AgCu2TaSe4 [No. 111] | r2SCAN+rVV10 | net spin moment: 0.00 Bohr magnetons per atom